r2SCAN+rVV10 predicts that monoclinic thallium oxalate (Tl<sub>2</sub>C<sub>2</sub>O<sub>4</sub>) (P2<sub>1</sub>/c) has a single-axis rms displacement u<sub>rms</sub> (Tl, 0 K) of 0.044 angstrom, a single-axis rms displacement u<sub>rms</sub> (C, 0 K) of 0.059 angstrom and a single-axis rms displacement u<sub>rms</sub> (O, 0 K) of 0.072 angstrom.